| Crystal | Symmetry | Method | Result |
|---|---|---|---|
| Co2NiSi6 | P-3m1 | GFN1-xTB (tight binding) | cell volume V 125.9 Å³; number of formula units Z 1 |
| Sn₂CaKO₆ | Cmmm | DFT (PBEsol) | unit cell volume (Z = 2) 264.3 Å³; volume per atom 13.21 Å³ |
| Hg2Cd5S7 | I-4m2 | HSE06 hybrid DFT | unit cell volume 717.4 Å³; number of atoms in the cell 28 |
| Cd3ZnS4 | P-43m | r2SCAN meta-GGA | volume of the conventional unit cell 190.4 Å³; number of atoms in the cell 8 |
| Zn₁₁AuCa | C2/m | r2SCAN meta-GGA | unit-cell volume (26 atoms) 409.5 Å³; volume per atom 15.75 Å³ |
| MgMnO₅P | C2/c | r2SCAN meta-GGA | unit cell volume 346.6 Å³; number of formula units Z 4 |
| YLuSi2O7 | C2 | DFT (PBE) | volume of the conventional unit cell (22 atoms) 285.7 Å³; volume per atom 12.99 Å³ |
| Co4Al3Ni3 | P3m1 | r2SCAN meta-GGA | unit-cell volume (Z = 1) 117.2 Å³ |
| Ru₃Mn | P4/mmm | PET-OMat-S (machine-learned potential) | unit-cell volume (4 atoms) 52.97 Å³ |
| AuPdRhZr | Pmmm | r²SCAN+SOC | unit cell volume 64.98 Å³; number of formula units Z 1 |
| CeCs₂P₂S₇ | C2 | r²SCAN+rVV10 | unit cell volume (Z = 4) 1416 Å³; volume per atom 29.51 Å³ |
| KAg2SbS3 | P-1 | PBE+D3 | unit-cell volume 669.2 Å³; number of formula units Z 4; volume per atom 23.90 Å³ |
| In₄NiPd₂ | R3̄m | MACE-MPA-0 (machine-learned potential) | unit cell volume (hexagonal axes, 21 atoms) 442.5 Å³ |
| Fe₃Mn₃Zr₄Si₂ | P6̄m2 | r2SCAN meta-GGA | unit-cell volume (Z = 1) 180.8 Å³; volume per atom 15.07 Å³ |
| HgI₂ | I4₁/amd | HSE06+D3 | volume of the unit cell 2022 Å³; number of atoms in the cell 48 |
| Hg₄S₃Se | R3m | DFT (PBEsol) | unit cell volume (hexagonal axes) 628.7 Å³; number of formula units Z 3 |
| PbS | Amm2 | HSE06 hybrid DFT | unit cell volume 389.4 Å³; number of atoms in the cell 12; volume per atom 32.45 Å³ |
| Sn₂Si | Imma | DFT (PBE) | volume of the unit cell 366.6 Å³; number of formula units Z 4; volume per atom 30.55 Å³ |
| CsBr | P6₃/mmc | PET-MAD-S 1.6 (machine-learned potential) | unit cell volume (Z = 2) 193.1 Å³ |
| VAgAl2 | P4/mmm | r2SCAN meta-GGA | volume of the unit cell (4 atoms) 60.55 Å³; volume per atom 15.14 Å³ |
| GaIn₂Ba₈ | P1̄ | r2SCAN meta-GGA | cell volume V 989.6 Å³; number of formula units Z 2 |
| AgNiNb | P4/nmm | r2SCAN meta-GGA | unit cell volume 91.50 Å³; number of atoms in the cell 6 |
| GaAl₂InSc₄N₈ | P2/m | PET-MAD-S 1.6+D3(BJ) (machine-learned potential) | cell volume 166.9 Å³; number of formula units Z 1 |
| Ru₃PrB₂ | P6/mmm | DFT (PBEsol) | unit-cell volume 76.70 Å³; number of formula units Z 1; volume per atom 12.78 Å³ |
| PbIn₄ | P3̄m1 | r2SCAN meta-GGA | cell volume V 137.7 Å³; number of formula units Z 1 |
| Lu₂PoS₂ | Immm | r²SCAN+rVV10 | volume of the unit cell (10 atoms) 285.8 Å³ |
| NbTlAg₂O₄ | I4̄2m | HSE06 hybrid DFT | unit cell volume 278.1 Å³; number of formula units Z 2; volume per atom 17.38 Å³ |
| fcc Ca | - | BEEF-vdW | volume of the conventional unit cell 172.2 Å³; number of atoms in the cell 4 |
| B₂CTe | I4̄2d | MACE-MPA-0 (machine-learned potential) | cell volume (16 atoms) 190.2 Å³; volume per atom 11.89 Å³ |
| WAs2 | C2/m | PET-OMat-S (machine-learned potential) | unit cell volume 208.3 Å³; number of atoms in the cell 12 |
| Pt₅Mn₃ | Cmmm | r2SCAN meta-GGA | cell volume V (Z = 2) 237.6 Å³ |
| CdCu₂GeSe₃S | P1 | r²SCANh | unit-cell volume (Z = 1) 178.0 Å³; volume per atom 22.25 Å³ |